Calculated properties

r²SCAN predicts that NbZnAl [No. 74] has a Nb-4d N(EF) per eV per Nb atom of 0.26, a Zn-3d N(EF) per eV per Zn atom of 0.005 and an Al-3p N(EF) per eV per Al atom of 0.046.

r²SCAN predicts that RhPt₆Sn [No. 123] has a Rh-4d N(EF) per eV per Rh atom of 1.56, a Pt-5d N(EF) per eV per Pt atom of 0.93, a Sn-5s N(EF) per eV per Sn atom of 0.068 and a Sn-5p N(EF) per eV per Sn atom of 0.13.